Zn3SSeTe (Cm); PET-MAD-S 1.6 (machine-learned potential); unit cell volume (Z = 2) 280.7 Å³
Ti5CuGa4 (P4/mmm); r2SCAN; unit cell volume (Z = 1) 152.0 Å³
niobium (I4/mmm); MACE-MPA-0 (machine-learned potential); unit cell volume 36.75 Å³; number of atoms in the cell 2
In3AsO4 (P6_3); PBEsol; unit cell volume (16 atoms) 301.8 Å³; volume per atom 18.86 Å³
RhSn7O16 (R-3); r2SCANh; unit cell volume (hexagonal axes) 774.7 Å³; number of formula units Z 3
cubic magnesium peroxide; PET-OMAD-S (machine-learned potential); unit cell volume 113.5 Å³; number of atoms in the cell 12
Ac2GaN3 (C2/c); r2SCAN+rVV10; unit cell volume 807.4 Å³; number of formula units Z 8
Ba3Zn4Ge2 (C2/m); PET-OMAD-S (machine-learned potential); unit cell volume 482.0 Å³; number of atoms in the cell 18
KAg2Zn2Cl7 (R32); r2SCAN+rVV10; unit cell volume (hexagonal axes, 36 atoms) 1241 Å³
BaSrLuSi2O2S4F3 (P-4m2); r2SCAN; unit cell volume (28 atoms) 605.4 Å³
AgMgRuF6 (P-31c); r2SCAN; unit cell volume 252.5 Å³; number of atoms in the cell 18; volume per atom 14.03 Å³
Heusler TiFe2Sn (Fm-3m); PBE; unit cell volume 220.0 Å³; number of atoms in the cell 16; volume per atom 13.75 Å³